Simulation summary

r2SCAN predicts that ThMn3Au2 (P6/mmm) has a net magnetic moment μ of 0.00 Bohr magnetons per atom.

r2SCAN+rVV10 predicts that RbIn2Te4 (P-1) has a net magnetic moment μ of 0.00 Bohr magnetons per atom.

r2SCAN gives Y2Co3NiAs4 (P-4m2) a net magnetic moment μ of 0.00 Bohr magnetons per atom.

r2SCAN predicts that CaV2Se4 (Pnma) has a net magnetic moment μ of 0.57 Bohr magnetons per atom.

rSCAN gives KRhF6 (R-3) a net magnetic moment μ of 0.25 Bohr magnetons per atom.

r2SCAN+rVV10 predicts that La3As4 (I4/mmm) has a net magnetic moment μ of 0.00 Bohr magnetons per atom.

r2SCAN+rVV10 predicts that AgHg2AlTe4 (I-42m) has a net magnetic moment μ of 0.00 Bohr magnetons per atom.

r2SCAN gives Y3O4I (P4/mmm) a net magnetic moment μ of 0.00 Bohr magnetons per atom.

r2SCAN gives V5Ge2Si (I4/mcm) a net magnetic moment μ of 0.00 Bohr magnetons per atom.

r2SCAN predicts that FeRh2Pd (R-3m) has a net magnetic moment μ of 1.06 Bohr magnetons per atom.

vdW-DF2 gives AuNiCo6In4 (P3m1) a net magnetic moment μ of 0.60 Bohr magnetons per atom.

r2SCAN+rVV10 predicts that Ti2Cd2B3 (Cmcm) has a net magnetic moment μ of 0.00 Bohr magnetons per atom.

r2SCAN+U predicts that YMnGeO5 (P-1) has a net magnetic moment μ of 0.00 Bohr magnetons per atom.

r2SCAN predicts that Al2SiS (I-42d) has a net magnetic moment μ of 0.00 Bohr magnetons per atom.

r2SCAN gives Ag2CrGe8Te11 (P1) a net magnetic moment μ of 0.12 Bohr magnetons per atom.

r2SCAN+U predicts that Na2Fe2GeO6 (P43) has a net magnetic moment μ of 0.00 Bohr magnetons per atom.